Task: estimate the GFN1-xTB (tight binding) result for InAl4BAs6 (space group P3m1, No. 156).
Answer: unit cell volume 251.7 Å³ and number of atoms in the cell 12

Q: What does r²SCAN give for Sc2IrSi2 (space group P4/mbm)?
A: The cell volume V (Z = 2) is 164.8 Å³.

Q: What does rMS-RPBEl give for BaMgTe2 (space group R-3m)?
A: The unit-cell volume (hexagonal axes, 12 atoms) is 421.3 Å³ and the volume per atom is 35.11 Å³.

Q: What does GGA-PBEsol give for MoIr5 (space group Cmmm)?
A: The cell volume is 170.3 Å³ and the number of atoms in the cell is 12.

Task: estimate the GGA-PBEsol result for indium gallium magnesium oxide (InGaMgO4) (space group R3m, No. 160).
Answer: cell volume V (hexagonal axes, Z = 3) 245.0 Å³ and volume per atom 11.67 Å³

Q: What does GGA-PBEsol give for FeScF6 (space group R-3) (remark: doubtful: two programs disagree under PBEsol)?
A: The cell volume (hexagonal axes) is 354.1 Å³ and the number of atoms in the cell is 24.

Task: estimate the r²SCAN result for CaCd(SeO3)2 (space group P21/c).
Answer: volume of the conventional unit cell 280.0 Å³, number of atoms in the cell 20 and volume per atom 14.00 Å³

Task: estimate the revPBE+D3(BJ) result for Ga2AsN (space group P-4m2, No. 115).
Answer: volume of the unit cell (Z = 1) 65.96 Å³ and volume per atom 16.49 Å³

Task: estimate the r²SCAN result for Tc3Ni (space group P63/mmc).
Answer: unit-cell volume (Z = 2) 105.4 Å³

Task: estimate the MACE-MPA-0 (machine-learned potential) result for europium strontium iridium oxide (Eu2SrIrO6) (space group Fm-3m, No. 225).
Answer: volume of the unit cell (40 atoms) 613.8 Å³

Q: What does PET-MAD-S 1.6+D3(BJ) (machine-learned potential) give for CsNa2PSe4 (space group I-42m, No. 121)?
A: The volume of the unit cell is 481.6 Å³ and the number of atoms in the cell is 16.

Q: What does r2SCAN+rVV10 give for aluminum oxyiodide (space group Pca21, No. 29)?
A: The unit cell volume (12 atoms) is 271.3 Å³.